Calculated properties

1. Zr2Nb3Fe [R-3m]: DFT (r2SCAN) energy above hull 40 meV/atom, cohesive energy 5.90 eV/atom, states at Fermi level 0.76 per eV per atom, unenhanced Sommerfeld coefficient 10.74 mJ/(mol K²), density 7.59 g/cm³
2. Ta6V7 [R-3m]: r²SCAN, harmonic ratio of the lowest phonon gap's upper edge to its lower (1 if there is no gap) by r2SCAN 1, zero-point energy by r2SCAN 34.2 meV per atom, vibrational entropy at 298 K by r2SCAN 407 J/(mol K)
3. Zr3N4 [No. 62]: DFT (r2SCAN) isochoric heat capacity (50 K) 17.5 J/(mol K), isochoric heat capacity (100 K) 51.1 J/(mol K), isochoric heat capacity (200 K) 102.2 J/(mol K), isochoric heat capacity (298 K) 131.6 J/(mol K), isochoric heat capacity (600 K) 161.0 J/(mol K), isochoric heat capacity (1000 K) 169.4 J/(mol K)
4. ZnAuLaGe2 [No. 119]: DFT (r2SCAN) energy above hull 27 meV/atom, cohesive energy 3.91 eV/atom, states at Fermi level 0.25 per eV per atom, unenhanced Sommerfeld coefficient 2.90 mJ/(mol K²), density 8.94 g/cm³, formation energy with spin-orbit coupling -0.601 eV/atom
5. LaRh3Zn2 [P6/mmm]: DFT (r2SCAN) energy above hull 15 meV/atom, cohesive energy 4.46 eV/atom, states at Fermi level 0.50 per eV per atom, unenhanced Sommerfeld coefficient 7.08 mJ/(mol K²), density 9.30 g/cm³
6. AlAg3Y4 [No. 25]: DFT (r2SCAN) energy above hull 42 meV/atom, cohesive energy 3.91 eV/atom, states at Fermi level 0.85 per eV per atom, unenhanced Sommerfeld coefficient 15.92 mJ/(mol K²), density 5.93 g/cm³
7. Chevrel-phase Mo6SrS8: DFT (r2SCAN) energy above hull 0.0 meV/atom, cohesive energy 5.00 eV/atom, states at Fermi level 0.36 per eV per atom, unenhanced Sommerfeld coefficient 12.9 mJ/(mol K²), density 5.25 g/cm³
8. hexagonal TiZnO3: r²SCAN, harmonic ratio of the lowest phonon gap's upper edge to its lower (1 if there is no gap) by r2SCAN 1, zero-point energy by r2SCAN 67.2 meV per atom, vibrational entropy at 298 K by r2SCAN 91.5 J/(mol K) [experiment: standard entropy 95 J/(mol K) (298 K)]
9. B0.5Si0.29Zn0.14P0.07Ox glass: r²SCAN+rVV10 (remark: a learned potential made the glass) vibrational entropy at 300 K 1.78 k_B per atom, zero-point energy 112 meV/atom
10. ZrSc4 [No. 65]: DFT (r2SCAN) energy above hull 77 meV/atom, cohesive energy 4.29 eV/atom, states at Fermi level 0.97 per eV per atom, unenhanced Sommerfeld coefficient 11.40 mJ/(mol K²), density 3.68 g/cm³
11. NiCu2SiSe2Te2 [No. 5]: PBEsol+DMFT electronic heat capacity coefficient γ 25.728 mJ/(mol K²)
12. Rh2Sr3O7 [No. 139]: DFT (r2SCAN) energy above hull 36 meV/atom, cohesive energy 5.04 eV/atom, states at Fermi level 0.39 per eV per atom, unenhanced Sommerfeld coefficient 11.2 mJ/(mol K²), density 6.16 g/cm³
13. TiTaMo2 [Fm-3m]: DFT-PBEsol lowest optical phonon at the zone centre (negative if imaginary) 188.7 cm⁻¹, mean linear thermal expansion coefficient at 300 K 6.780 10⁻⁶/K, mean Grüneisen parameter at 300 K 1.721, heat capacity at constant pressure at 300 K 97.80 J/(mol K), entropy at 298.15 K 128.68 J/(mol K)
14. Y2CrSbO7 [Imma]: a learned potential, quasi-harmonic to first order, at constant pressure, on a structure that the potential relaxed and DFT didn't heat capacity at constant pressure at 300 K by a learned potential 208 J/(mol K)
15. Co3Ge [No. 221]: PBEsol+DMFT electronic heat capacity coefficient γ 48.56 mJ/(mol K²)
16. Cr4InMgSe8 [No. 216]: DFT (r2SCAN) isochoric heat capacity (50 K) 97 J/(mol K), isochoric heat capacity (100 K) 217 J/(mol K), isochoric heat capacity (200 K) 304 J/(mol K), isochoric heat capacity (298 K) 328 J/(mol K), isochoric heat capacity (600 K) 343 J/(mol K), isochoric heat capacity (1000 K) 347 J/(mol K)
17. IrRhCoTi [No. 47]: DFT (r2SCAN) energy above hull 48 meV/atom, cohesive energy 6.06 eV/atom, states at Fermi level 0.65 per eV per atom, unenhanced Sommerfeld coefficient 6.16 mJ/(mol K²), density 12.41 g/cm³, formation energy with spin-orbit coupling -0.570 eV/atom
18. Ga4Zr14Sc2CsSi10Sb2 [No. 65]: r²SCAN, harmonic, at constant volume harmonic heat capacity at 298 K by r2SCAN 746 J/(mol K)
19. MoFe2Ni [P4/mmm], at 2.5 GPa: PBEsol+DMFT electronic heat capacity coefficient γ 25.076 mJ/(mol K²)
20. ZrMn4Pt15 [P4/mmm]: DFT (r2SCAN) energy above hull 4 meV/atom, cohesive energy 5.83 eV/atom, states at Fermi level 0.70 per eV per atom, unenhanced Sommerfeld coefficient 32.8 mJ/(mol K²), density 17.66 g/cm³, formation energy with spin-orbit coupling -0.610 eV/atom
21. Al9Ni2Sr [No. 191]: DFT (r2SCAN) isochoric heat capacity (50 K) 48 J/(mol K), isochoric heat capacity (100 K) 142 J/(mol K), isochoric heat capacity (200 K) 236 J/(mol K), isochoric heat capacity (298 K) 268 J/(mol K), isochoric heat capacity (600 K) 290 J/(mol K), isochoric heat capacity (1000 K) 296 J/(mol K)
22. CsCl-type FeSi: PBEsol+DMFT electronic heat capacity coefficient γ 1.678 mJ/(mol K²) [experiment: FeSi (cubic, P213): Sommerfeld coefficient 5.1 mJ/(mol K²) (linear term below 0.1 K, from defect-induced carriers)]
23. Zr2PrF11 [No. 72]: DFT (r2SCAN) isochoric heat capacity (50 K) 63 J/(mol K), isochoric heat capacity (100 K) 150 J/(mol K), isochoric heat capacity (200 K) 252 J/(mol K), isochoric heat capacity (298 K) 295 J/(mol K), isochoric heat capacity (600 K) 333 J/(mol K), isochoric heat capacity (1000 K) 343 J/(mol K)
24. Heusler SnTiCo2 [No. 225]: DFT (r2SCAN) isochoric heat capacity (50 K) 17.2 J/(mol K), isochoric heat capacity (100 K) 54.4 J/(mol K), isochoric heat capacity (200 K) 84.4 J/(mol K), isochoric heat capacity (298 K) 92.4 J/(mol K), isochoric heat capacity (600 K) 98.0 J/(mol K), isochoric heat capacity (1000 K) 99.2 J/(mol K)
25. TiN: PBEsol+DMFT electronic heat capacity coefficient γ 2.336 mJ/(mol K²) [experiment: Sommerfeld coefficient 2.5 mJ/(mol K²) (low-temperature specific heat)]
26. ZnCoTi4 [No. 123]: DFT (r2SCAN) energy above hull 0.0 meV/atom, cohesive energy 4.39 eV/atom, states at Fermi level 0.54 per eV per atom, unenhanced Sommerfeld coefficient 7.68 mJ/(mol K²), density 5.73 g/cm³
27. Ge4Te3Se [No. 160]: DFT-PBEsol mean Grüneisen parameter at 300 K 1.289, heat capacity at constant pressure at 300 K 198.16 J/(mol K), entropy at 298.15 K 349.68 J/(mol K)
28. Pd3MnV [No. 15]: DFT (r2SCAN) energy above hull 47 meV/atom, cohesive energy 4.40 eV/atom, states at Fermi level 0.59 per eV per atom, unenhanced Sommerfeld coefficient 6.95 mJ/(mol K²), density 9.64 g/cm³
29. Al2InScN4 [No. 82]: PET-OMAD-S (machine-learned potential) lowest optical phonon at the zone centre (negative if imaginary) 170.3 cm⁻¹, mean linear thermal expansion coefficient at 300 K 3.300 10⁻⁶/K, mean Grüneisen parameter at 300 K 0.698, heat capacity at constant pressure at 300 K 139.92 J/(mol K), entropy at 298.15 K 122.56 J/(mol K)
30. Ti2BiO6 [No. 162]: PET-MAD, harmonic, at constant volume, on a structure that the potential relaxed and DFT didn't harmonic heat capacity at 298 K by a learned potential 171.9 J/(mol K)
31. Al4Pt3NiY2 [No. 115]: DFT (r2SCAN) energy above hull 47 meV/atom, cohesive energy 5.50 eV/atom, states at Fermi level 0.64 per eV per atom, unenhanced Sommerfeld coefficient 15.0 mJ/(mol K²), density 8.66 g/cm³, formation energy with spin-orbit coupling -1.063 eV/atom
32. Sr3InCrO6 [R-3c]: r²SCAN+U vibrational entropy (50 K) 14 J/(mol K), vibrational entropy (100 K) 60 J/(mol K), vibrational entropy (200 K) 163 J/(mol K), vibrational entropy (298 K) 245 J/(mol K), vibrational entropy (600 K) 418 J/(mol K), vibrational entropy (1000 K) 554 J/(mol K)